compound & space group & theory & energy separation between spin-up and spin-down conduction band minima [eV] \\
\hline
Cs2TlVF6 & Fm-3m & r²SCAN+U & 1.20 \\
pyrite-type manganese disulphide & - & r²SCAN+rVV10 & 0.00 \\
Cl2 Co2 O3 Te1 & P2$_{1}$/m, No. 11 & r²SCAN+rVV10 & 0.00 \\